| formula | symmetry | functional | result |
|---|---|---|---|
| MnMg7 | P-6m2 | DFT-r2SCAN | energy above the hull (EAH) 44 meV atom⁻¹; E_coh per atom 1.86 eV per atom; density of states at the Fermi level 0.39 per eV per atom; band-structure Sommerfeld coefficient γ_band 7.44 mJ/(mol K²); crystal density 2.18 g/cm³ |
| MnZnS2 | P3m1 | DFT-r2SCAN | vib. entropy (50 K) 13.6 J/(mol K); vib. entropy (100 K) 39.6 J/(mol K); vib. entropy (200 K) 86.4 J/(mol K); vib. entropy (298 K) 120.8 J/(mol K); vib. entropy (600 K) 187.2 J/(mol K); vib. entropy (1000 K) 237.2 J/(mol K) |
| Bi2PdCs2 | Cmcm | r2SCAN+rVV10 | vib. entropy (50 K) 84.0 J/(mol K); vib. entropy (100 K) 155.0 J/(mol K); vib. entropy (200 K) 236.5 J/(mol K); vib. entropy (298 K) 285.0 J/(mol K); vib. entropy (600 K) 371.5 J/(mol K); vib. entropy (1000 K) 435.5 J/(mol K) |
| Ca4MgAu5 | P4/mmm | DFT-r2SCAN | energy above the hull (EAH) 40 meV atom⁻¹; E_coh per atom 3.48 eV per atom; density of states at the Fermi level 0.60 per eV per atom; band-structure Sommerfeld coefficient γ_band 14.2 mJ/(mol K²); crystal density 8.72 g/cm³; E_form (SOC) -0.772 eV per atom |